Q: What does SevenNet-0 (machine-learned potential) give for In3NAs2 (P3m1) (-1.5% [0001] uniaxial strain)?
A: The energy relative to the unstrained structure is 1.168 meV/atom and the uniaxial stress (tension positive) is -1.046 GPa.

Q: What does r2SCAN give for ordered Mg0.5Zn0.5Rh3 (C2/m)?
A: The hyperbolic bandwidth is 0.00 eV and the avg. Im ε_inter for λ from 800 to 2500 nm is 70.

Task: estimate the AM05 result for MgCu2Sn2 (C2/m).
Answer: volume per atom 19.9 Å3/atom

Q: What does r2SCAN give for the (110) surface of half-Heusler TaCoSn (F-43m) (ending in TaCoSn over TaCoSn)?
A: The E − E_VBM of occupied surface states is 0.33 eV, the E_CBM − ESS (lowest unoccupied surface state) is 0.73 eV and the isotropic surface stress f (tensile positive) is 2.0 N/m.

Q: What does r2SCAN give for Pt2Cu3Ga8 (Cmmm)?
A: The Fermi-level density of states is 0.30 per eV per atom.

Q: What does HSE06 give for La10OSe14 (I41/acd)?
A: The ΔEf is -2.39 eV per atom.

Q: What does r2SCAN+rVV10 give for CaAu2Br8 (I422)?
A: The theoretical direct band gap is 0.91 eV and the bandgap calculated with spin–orbit coupling (SOC) is 0.70 eV.

Task: estimate the r2SCAN+U result for NaCaPuCl6 (P-31c).
Answer: ΔEf -2.44 eV per atom

Q: What does r2SCAN give for ZrRh2Ir (P4/mmm)?
A: The ΔEf is -0.76 eV per atom.

Task: estimate the r2SCAN+rVV10 result for NdTe2Se (Cmcm).
Answer: Nd 5d PDOS per atom integrated over occupied states 1.9, Te 5s PDOS per atom integrated over occupied states 1.9, band center ε_5s − EF of occupied Te states -11.46 eV, Te 5p PDOS per atom integrated over occupied states 4.1, band center ε_5p − EF of occupied Te states -3.20 eV and Se 4p PDOS per atom integrated over occupied states 4.7

Task: estimate the HSE06 result for C10H6CaN4O4 (I41/amd).
Answer: theoretical bandgap energy 4.62 eV

Task: estimate the SCAN+rVV10 result for VPt3Te8 (P-3m1).
Answer: N(E) within ~0.4 eV of EF 0.457 states/eV per atom, spin polarization near EF 39.40 % and maximum local spin moment 2.208 Bohr magnetons

Task: estimate the r2SCAN result for CuZnSi2O6 (C2/c).
Answer: E_above_hull 56 meV/atom, cohesive energy 5.42 eV per atom and density 4.21 g/cm³

Q: What does r2SCAN+U give for KTlNpCl6 (P-31c)?
A: The total magnetic moment per atom is 0.33 μB per atom.

Task: estimate the r2SCAN result for HgBeSe2 (I-42d).
Answer: frequency of the highest phonon mode 496 cm^-1, highest zone-center longitudinal optical phonon frequency 496 cm^-1, average phonon frequency 203 cm^-1, Debye temperature θD from the average phonon frequency 389 K, largest gap in the phonon spectrum 210 cm^-1 and phonon zero-point energy EZP 37.7 meV/atom

Task: estimate the HSE06 result for La_{Zr}–Mg_{Hf} in ordered Hf0.5Zr0.5O2 (Pc) (modeled as an ordered alloy).
Answer: binding energy of the complex for La_{Zr}^1- + Mg_{Hf}^2- ⇌ (La_{Zr}-Mg_{Hf})^3- (positive if bound) -0.19 eV

Task: estimate the r2SCAN result for TiNbRhIr (I-4m2).
Answer: Ir 5d PDOS per atom integrated over occupied states 7.9 and band center ε_5d − EF of occupied Ir states -3.46 eV

Task: estimate the r2SCAN result for La2Zn5In (Cmcm).
Answer: average QTAIM atomic volume of La 23.8 Å^3, average QTAIM atomic volume of Zn 19.1 Å^3 and average QTAIM atomic volume of In 30.4 Å^3

Q: What does r2SCAN give for Mg3BN3 (P63/m)?
A: The 1D u_rms(Mg) at 0 K is 0.050 angstrom, the 1D u_rms(B) at 0 K is 0.051 angstrom and the 1D u_rms(N) at 0 K is 0.051 angstrom.

Q: What does r2SCAN give for Ga2GeO5 (C2/m)?
A: The ΔEf is -1.96 eV per atom.

Q: What does HSE06 give for Ge vacancy in Sr2GeO4 (Fddd)?
A: The triple donor level (3+/2+) below Ec is 4.94 eV, the double donor level (2+/1+) below Ec is 3.96 eV, the donor level (1+/0) above Ev is 2.21 eV and the donor ionization energy (1+/0) is 3.02 eV.

Task: estimate the r2SCANh result for Al3PSb2 (I-4m2) ((110) biaxial strain, ε = -1%).
Answer: theoretical bandgap energy 1.59 eV

Task: estimate the r2SCAN result for CaY2IrO6 (P21/c).
Answer: maximum integrated spin magnetization within an atomic sphere 0.48 Bohr magnetons and energy of the lowest competing magnetic order relative to the lowest altermagnetic order -1.3 meV per magnetic atom

Task: estimate the r2SCAN+rVV10 result for Sn6Sb2AsTe3 (C2/m).
Answer: partial DOS of Te 5s states at EF per eV and Te atom 0.019 and partial DOS of Te 5p states at EF per eV and Te atom 0.56